Simulation summary

We ran PET-OMat-S (machine-learned potential) on tantalum telluride (Ta2Te) [P-3m1, #164] and found that its unit cell volume (9 atoms) is 183.4 Å³.
When SbB3O6 [C2] is calculated with DFT (LDA), the volume of the conventional unit cell is 212.7 Å³ and the number of atoms in the cell is 20.